First-principles data

Within HSE06, triclinic CuCdGe<sub>3</sub>As<sub>5</sub> in #1 (temperature: 300) (remark: k-mesh untested) is found to have a lattice thermal conductivity along the most conductive direction at 300 K from the Boltzmann transport equation with HSE06 of 8.46 W/(m K), a κ<sub>L</sub>,avg (300 K, isotopically pure, BTE, HSE06) of 8.08 W/(m K), an a-axis lattice thermal conductivity at 300 K (BTE, HSE06) of 7.99 W/(m K), a κ<sub>lat</sub> along the b axis at 300 K from the phonon Boltzmann equation in HSE06 of 8.16 W/(m K) and a phonon thermal conductivity along c at 300 K from Boltzmann transport calculations with the HSE06 hybrid functional of 7.87 W/(m K).
Within HSE06, orthorhombic NaLiTe in #62 is found to have a lattice thermal conductivity along the most conductive direction at 300 K from the Boltzmann transport equation with HSE06 of 2.07 W/(m K).